* Rh2NiGe (#69): r²SCAN reflectivity at 450 nm 59 %, reflectivity at 550 nm 59 %, reflectivity at 633 nm 61 %, reflectivity at 650 nm 61 %
* Ni2H(OH) (#164): r²SCAN+rVV10 calculated density 5.93 g/cm^3, decomposition energy (negative if stable) 218 meV per atom, energy of cohesion 3.89 eV per atom, N(E_F) 0.11 per eV per atom